{"compound": "P-31m Li2ZrF6(10-10) on R-3c Ga2O3(10-11)", "method": "r²SCAN+rVV10", "work of separation [J/m²]": 0.920, "shortest distance across [Å]": 1.84, "interface dipole [eV]": -1.06}
{"compound": "RbH(100) on As2Se3(010)", "method": "r²SCAN+rVV10", "work of separation [J/m²]": 0.357, "shortest distance across [Å]": 2.66, "interface dipole [eV]": -1.85}
{"compound": "P63/mmc BaAgP(0001) on P-3m1 CaMg2As2(0001)", "method": "r²SCAN+rVV10", "work of separation [J/m²]": 0.75, "shortest distance across [Å]": 2.64, "interface dipole [eV]": -0.41}
{"compound": "Nb3Pt(100) on Nb2GaC(0001)", "method": "r²SCAN+rVV10", "work of separation [J/m²]": 5.09, "shortest distance across [Å]": 2.74, "contact potential [eV]": -0.36}